{"compound": "BaZnCrF₇", "space_group": "P2₁/c", "method": "r²SCAN+U", "VBM offset between the two spin channels [eV]": 1.04, "fully spin-polarised energy range at the bottom of the conduction band [eV]": 0.87}
{"compound": "SrWF₆", "space_group": "R3̄", "method": "r²SCAN+U", "VBM offset between the two spin channels [eV]": 3.88, "fully spin-polarised energy range at the bottom of the conduction band [eV]": 1.05}
{"compound": "TbMnO3", "space_group": "Pnma", "method": "r²SCAN+U", "VBM offset between the two spin channels [eV]": 1.71, "fully spin-polarised energy range at the bottom of the conduction band [eV]": 1.91}
{"compound": "Rb3Ac2PuTe6", "space_group": "C2/m", "method": "r²SCAN+rVV10", "VBM offset between the two spin channels [eV]": 0.43, "fully spin-polarised energy range at the bottom of the conduction band [eV]": 0.90}
{"compound": "C₉H₆EuN₃O₇", "space_group": "P1̄", "method": "r²SCAN+rVV10", "VBM offset between the two spin channels [eV]": 0.11, "fully spin-polarised energy range at the bottom of the conduction band [eV]": 2.18}
{"compound": "KYbW2O8", "space_group": "C2/c", "method": "r²SCAN", "VBM offset between the two spin channels [eV]": 0.25, "fully spin-polarised energy range at the bottom of the conduction band [eV]": 2.84}
{"compound": "Tl₃GdBr₆", "space_group": "C2", "method": "r²SCAN+rVV10", "VBM offset between the two spin channels [eV]": 0.06, "fully spin-polarised energy range at the bottom of the conduction band [eV]": 0.51}
{"compound": "CeNiNpO₆", "space_group": "P3̄1c", "method": "r²SCAN+U", "VBM offset between the two spin channels [eV]": 0.22, "fully spin-polarised energy range at the bottom of the conduction band [eV]": 0.05}
{"compound": "FeH₂C₈O₈F₁₂", "space_group": "P1̄", "method": "r²SCAN+U+rVV10", "VBM offset between the two spin channels [eV]": 1.39, "fully spin-polarised energy range at the bottom of the conduction band [eV]": 0.01}
{"compound": "NaIn₂NpBr₆", "space_group": "R3", "method": "r²SCAN+U", "VBM offset between the two spin channels [eV]": 0.54, "fully spin-polarised energy range at the bottom of the conduction band [eV]": 0.56}
{"compound": "V₃P₆O₂₀", "space_group": "C222₁", "method": "r²SCAN+U", "VBM offset between the two spin channels [eV]": 1.96, "fully spin-polarised energy range at the bottom of the conduction band [eV]": 0.91}
{"compound": "MgMnF₄", "space_group": "Cmmm", "method": "r²SCAN+U", "VBM offset between the two spin channels [eV]": 2.95, "fully spin-polarised energy range at the bottom of the conduction band [eV]": 0.72}
{"compound": "C₂₄H₃₂CuN₈O₄S₂", "space_group": "P1̄", "method": "r²SCAN+rVV10", "VBM offset between the two spin channels [eV]": 0.04, "fully spin-polarised energy range at the bottom of the conduction band [eV]": 1.34}
{"compound": "C26H28CoN4O12", "space_group": "P-1", "method": "r²SCAN+rVV10", "VBM offset between the two spin channels [eV]": 0.36, "fully spin-polarised energy range at the bottom of the conduction band [eV]": 0.03}
{"compound": "Li₃Ni₄O₈", "space_group": "C2/m", "method": "r²SCAN+U", "VBM offset between the two spin channels [eV]": 0.00, "fully spin-polarised energy range at the bottom of the conduction band [eV]": 0.40}
{"compound": "CsPuTe₂", "space_group": "R3̄m", "method": "r²SCAN+rVV10", "VBM offset between the two spin channels [eV]": 1.08, "fully spin-polarised energy range at the bottom of the conduction band [eV]": 1.05}
{"compound": "Na4UPu3Se8", "space_group": "R-3m", "method": "r²SCAN+rVV10", "VBM offset between the two spin channels [eV]": 1.90, "fully spin-polarised energy range at the bottom of the conduction band [eV]": 0.96}
{"compound": "Mg₄NiO₄(OH)₂", "space_group": "P3̄m1", "method": "r²SCAN+U+rVV10", "VBM offset between the two spin channels [eV]": 0.54, "fully spin-polarised energy range at the bottom of the conduction band [eV]": 0.14}
{"compound": "CaMg₄V₃O₁₂", "space_group": "Cc", "method": "r²SCAN+U", "VBM offset between the two spin channels [eV]": 2.21, "fully spin-polarised energy range at the bottom of the conduction band [eV]": 0.02}
{"compound": "Ba2AgCo3F12", "space_group": "C2/m", "method": "r²SCAN+U", "VBM offset between the two spin channels [eV]": 0.02, "fully spin-polarised energy range at the bottom of the conduction band [eV]": 2.78}
{"compound": "ZnGa₂VO₆", "space_group": "C2/c", "method": "r²SCAN+U", "VBM offset between the two spin channels [eV]": 1.48, "fully spin-polarised energy range at the bottom of the conduction band [eV]": 0.76}
{"compound": "CaLa₂IrO₆", "space_group": "P2₁/c", "method": "r²SCAN", "VBM offset between the two spin channels [eV]": 0.17, "fully spin-polarised energy range at the bottom of the conduction band [eV]": 2.46}
{"compound": "Ba₂Cu₃O₄F₂", "space_group": "I4/mmm", "method": "r²SCAN+U", "VBM offset between the two spin channels [eV]": 0.76, "fully spin-polarised energy range at the bottom of the conduction band [eV]": 0.02}
{"compound": "CaCu₃Cr₂Sb₂O₁₂", "space_group": "Pn3̄", "method": "r²SCAN+U", "VBM offset between the two spin channels [eV]": 0.65, "fully spin-polarised energy range at the bottom of the conduction band [eV]": 1.19}